formula & space group & functional & result \\
\hline
In₂BePd₆ & P6̄2m, no. 189 & DFT-r2SCAN & cell volume (Z = 1) 138.2 Å³; volume per atom 15.36 Å³ \\
Cd₃SSe₂ & P3m1, no. 156 & DFT-HSE06 & unit cell volume (Z = 1) 166.9 Å³ \\
BaSrF2 & R-3m & DFT-r2SCAN & unit-cell volume (hexagonal axes) 340.8 Å³; number of formula units Z 3; volume per atom 28.40 Å³ \\
LiN3 & R-3m & DFT-PBEsol & unit cell volume (hexagonal axes, Z = 3) 130.2 Å³ \\